Simulation summary

Calculations on H1 O2 Tl3 in No. 12 with r²SCAN+rVV10 yield a mean atoms-in-molecules (AIM) basin volume for Tl of 29.9 Å^3, a mean atoms-in-molecules (AIM) basin volume for O of 15.5 Å^3 and a mean atoms-in-molecules (AIM) basin volume for H of 2.9 Å^3.

With r2SCAN, we obtain for Cu1 Ni2 Sn1 in No. 59 a principal EFG component Vzz at the Ni site of -0.62 ×10²¹ V/m², an EFG asymmetry parameter η at the Ni site of 0.97, a magnitude of the Ni quadrupole coupling constant of 2.45 MHz, a highest pure quadrupole resonance frequency of nickel of 1.40 MHz, a principal EFG component Vzz at the Cu site of 0.94 ×10²¹ V/m² and an EFG asymmetry parameter η at the Cu site of 0.20.

Calculations on Ge1 Ir1 Sr1 in No. 129 with r²SCAN+rVV10 yield a lightness (L*) of 71, a color coordinate a* of -1, a CIELAB b* (+ yellow, − blue) of 13 and a CIELAB chroma C* of 13.

With mBEEF, we obtain for O6 Pb1 Sr2 Ti1 in No. 225 a V/N of 14 Å³ per atom.

With PBEsol, we obtain for C6 Ge2 Si5 Sn3 in No. 156 (biaxial ε∥ = -0.8%, (0001) plane) a D(E) averaged from about 0.4 eV below to about 0.4 eV above EF of 0.160 states/eV per atom.

Calculations on Al12 Ca1 O27 Si4 in No. 147 with r2SCAN yield a mean force-constant self-term for Ca of 72 N/m, a mean force-constant self-term for Al of 345 N/m, a mean force-constant self-term for Si of 634 N/m and a mean force-constant self-term for O of 324 N/m.

With HSE06, we obtain for a W_Ti center in amorphous TiO₂ (remark: this method missed its lab check; a learned potential made the glass; only 3 of 6 sites gave a value) a SD of vertical charge transition level from E_VBM across defect sites (q: +2 → +1) of 0.09 eV.

With revPBE, we obtain for Mn1 O4 Pb2 in No. 114 a heat of formation of -1.3 eV/atom.

With r2SCAN, we obtain for the (100) surface of Cu2 S1 Te2 Zr1 in No. 12 (Cu-terminated, with TeS beneath) a shift of the outer Cu atoms toward the vacuum, relative to the slab midplane of -0.33 Å.

With r²SCAN+rVV10, we obtain for Mo(110) bonded to ZrSiO₄(101) (zircon structure) (remark: this method failed a lab check: a work of adhesion's change between two substrates) an interfacial work of separation of 1.74 J m-2, a Wad (capped at 2γ_metal) of 1.74 J m-2 and a Young contact angle θY of 119 deg.

Calculations on Ni1 O4 Rh1 in No. 65 with r²SCAN+U yield a Ni 3d partial density of states at the Fermi level per eV per Ni atom of 0.29, a Rh 4d partial density of states at the Fermi level per eV per Rh atom of 0.74 and an O 2p partial density of states at the Fermi level per eV per O atom of 0.37.

With r²SCAN+rVV10, we obtain for amorphous Zn-W-In-O (cation ratio Zn:W:In = 78:15:7) (remark: a learned potential made the glass) an average Born effective charge of In of 3.37 e, an average Born effective charge of O of -2.08 e, an average Born effective charge of W of 5.57 e and an average Born effective charge of Zn of 2.19 e.

Calculations on B2 Ga2 K2 O7 in No. 150 with r²SCAN+SOC yield a r2SCAN+SOC band gap of 4.51 eV.

Calculations on electrons in CaAl12O19 in P63/mmc with r²SCAN+SOC yield a thermopower S with 1e+18 carriers/cm³ at 300 K of -395 μV K⁻¹, a thermopower S with 1e+19 carriers/cm³ at 300 K of -208 μV K⁻¹ and a thermopower S with 1e+20 carriers/cm³ at 300 K of -68 μV K⁻¹.

With r2SCAN, we obtain for C3 Ga1 N1 Si3 in No. 6 an average QTAIM charge of Ga of 1.46 e, an average QTAIM charge of Si of 2.92 e, an average QTAIM charge of C of -2.71 e and an average QTAIM charge of N of -2.11 e.

Calculations on KRuInH6 in P312 with r2SCAN yield an average QTAIM charge of K of 0.84 e, an average QTAIM charge of Ru of 0.20 e, an average QTAIM charge of In of 1.16 e and an average QTAIM charge of H of -0.37 e.

With r2SCAN, we obtain for ZrMnSi in P-62m a Drude plasma energy ħΩ_p of 2.12 eV, a √⟨v_F²⟩ of 2.61 ×10⁵ m/s, a product of resistivity and mean free path of 32.6 ×10⁻¹⁶ Ω m², a ħω_p,min of 1.61 eV, a plasma frequency along the direction where it is highest of 2.89 eV and a resistivity scaling figure of merit ρλ for the best axis of 19.2 ×10⁻¹⁶ Ω m².

Calculations on ScRuNiGe2 in I-4m2 with SevenNet-0 (machine-learned potential) yield a bulk modulus B of 128 GPa.

With r²SCAN+U, we obtain for V(CO3)2 in P21/c a volume magnetization μ0M of 0.12 T.

Calculations on AgTe2Se in I4mm with r²SCAN+rVV10 yield a lightness (L*) of 88, a color coordinate a* of 3, a CIELAB b* (+ yellow, − blue) of -3 and a CIELAB chroma C* of 4.

Calculations on a Hᵢ center in orthorhombic BiTaO₄ (in the growth regime where the defect forms most readily) with r²SCAN with HSE06 band edges yield a formation energy at the VBM for charge state +1 of -2.08 eV and a formation energy at the VBM for charge state -1 of 4.96 eV.

With PBE0, we obtain for Mg on B's site next to N on B's site in h-BN in P63/mmc (remark: Mg_B–N_B(-2) has rearranged away from the named sites; some electrons of Mg_B–N_B(-2) may be the host's own; the host may rearrange around Mg_B–N_B(-2); the host may rearrange around N_B(-1)) a pair binding energy for Mg_B (q = -1) + N_B (q = -1) -> (Mg_B-N_B) (q = -2) (positive = bound) of 0.69 eV.

With r2SCAN, we obtain for Ti1 V4 W2 in No. 1 a magnetization M of 0.0 Bohr magnetons per atom.

With r2SCAN, we obtain for CuNb(PO4)2 in P21/m a hull distance of 81 meV per atom, an E_coh of 5.55 eV/atom and a crystallographic density Dx of 3.84 g/cm3.

Calculations on crystalline HfC on top of a-ZrO₂ with r²SCAN with HSE06 band edges (remark: a learned potential made the glass; doubtful) yield an EF − Ev at the interface of 3.393 eV.

With r²SCAN+SOC, we obtain for holes in Ca2HfS4 in Cmmm a maximum S²σ/τ at 300 K for abs(S) ≥ 100 μV/K of 13 ×10¹⁰ W/(m K² s).

With HSE06+SOC, we obtain for hole transport in Ba4 Hf1 O6 in No. 167 a largest ratio of power factor to scattering time at 300 K of 4.8 ×10¹⁰ W/(m K² s), a largest ratio of power factor to scattering time at 600 K of 11 ×10¹⁰ W/(m K² s) and a largest ratio of power factor to scattering time at 900 K of 13 ×10¹⁰ W/(m K² s).

With HSE06, we obtain for the (010) surface of Ca3 Sr1 Te4 in No. 65 (Ca₂Te₂-terminated, with SrCaTe₂ beneath, from the bulk band edges) a conduction band minimum below the vacuum level of 2.7 eV.

Calculations on Nb3SeI3Br4 in P3m1 with r²SCAN+rVV10 yield a principal EFG component Vzz at the I site of -27.3 ×10²¹ V/m², an EFG asymmetry parameter η at the I site of 0.89, a magnitude of the I quadrupole coupling constant of 454 MHz and a highest pure quadrupole resonance frequency of iodine of 122 MHz.

With r²SCAN+rVV10, we obtain for ZnInAlTe4 in I-4 a bulk modulus B of 35 GPa.

With DD-RSH-CAM, we obtain for V on Ga's site in GaAlF6 in R-3 a (2+/+) double donor level above the valence band of 2.33 eV, a (2+/+) double donor level below the conduction band of 11.32 eV, a (+/0) donor level above the valence band of 5.24 eV, a (+/0) donor level below the conduction band of 8.41 eV, a (0/-) acceptor level above the valence band of 10.16 eV and a (0/-) acceptor level below the conduction band of 3.49 eV.

Calculations on In3 La1 Sc5 in No. 189 with r2SCAN yield a magnetization M of 0.0 Bohr magnetons per atom.